Simulation summary

With DFT (LDA), we obtain for ScAlPAs in R3m (biaxially strained by +1% in the (11-20) plane, cell otherwise fixed) an energy relative to the unstrained cell of 2.399 meV/atom and a mean in-plane stress, positive in tension of 1.606 GPa.
Calculations on SrMo(PO4)2 in P-1 with r2SCAN+U yield a shear modulus of 23.0 GPa, a Young's modulus of 58.7 GPa, a Poisson ratio of 0.27, a density of 3.80 g/cm³, a hydrostatic bulk modulus of 29.4 GPa and a universal anisotropy index of 4.9.
Calculations on Ca3YPt8 in R3m with DFT-r2SCAN yield a permittivity at 633 nm (ε1) of -2.3 and a permittivity at 633 nm (ε2) of 20.
With DFT-r2SCAN, we obtain for La3FeWO6S3 in P63/m a mean Bader charge (La) of 2.15 e, a mean Bader charge (Fe) of 1.27 e, a mean Bader charge (W) of 3.06 e, a mean Bader charge (O) of -1.24 e and a mean Bader charge (S) of -1.10 e.
With DFT-r2SCAN, we obtain for Ba2Nd2Cu2Ti2O11 in P4/mmm (remark: has imaginary modes; without LO-TO splitting) a highest zone-center phonon frequency of 742 cm⁻¹.
Calculations on Ga8As7Sb in I-42m with DFT-HSE06 (remark: doubtful: it includes the strain energy of another functional's geometry) yield a formation energy of -0.43 eV per atom.
With HSE03, we obtain for W4PtCuAl10 in I4/mmm a density of states within about 0.4 eV of the Fermi level of 0.252 states/eV per atom, a shear modulus (Hill average) of 101.4 GPa, a Young's modulus (Hill average) of 253.7 GPa, an elastic constant C11 of 351.1 GPa, an elastic constant C12 of 89.44 GPa and an elastic constant C13 of 82.28 GPa.
With DFT-r2SCAN, we obtain for CaPd2PtB in P4/mmm a plasma frequency of 4.57 eV, a rms Fermi velocity of 4.74 ×10⁵ m/s, a resistivity times mean free path of 12.3 ×10⁻¹⁶ Ω m², a lowest plasma frequency of 4.38 eV, a highest plasma frequency of 4.94 eV and a resistivity times mean free path along best axis of 10.2 ×10⁻¹⁶ Ω m².
With DFT-r2SCAN, we obtain for Ta5Tc4Os in P4/mmm a reflectance (450 nm) of 58 %, a reflectance (550 nm) of 61 %, a reflectance (633 nm) of 58 % and a reflectance (650 nm) of 57 %.
With DFT-r2SCAN, we obtain for RbK3I4Br2Cl2 in P1 a static dielectric constant of 8.0.
With r2SCAN + SOC, we obtain for Cs2CdBrCl3 in Immm a valence spin splitting of 0.00 meV, a valence spin splitting coefficient α of 0.00 eV Å, a conduction spin splitting of 0.00 meV and a conduction spin splitting coefficient α of 0.00 eV Å.
With DFT-r2SCAN, we obtain for Zr6RuBi2 in P-62m a mean Bader charge (Zr) of 1.00 e, a mean Bader charge (Ru) of -2.58 e and a mean Bader charge (Bi) of -1.69 e.
Calculations on NiPt3Ga in Cmcm with DFT-r2SCAN yield a formation energy of -0.40 eV per atom.
With r2SCAN+rVV10, we obtain for PbAs2Te4 in Pnma a net magnetic moment of 0.00 μB per atom.
Calculations on nickel interstitial migration in corundum aluminum oxide (+2 charge state, unpaired electrons: 2) with RPA+ on HSE06's orbitals (remark: By the program's test, r2SCAN's top is a crossing of two electronic states, and not a smooth saddle; this method missed its lab check) yield a migration barrier (in all three dimensions) of 3.49 eV.
Calculations on K2SiSe3 in C2/m with r2SCAN+rVV10 yield a distance to the next valence band of 0.08 eV.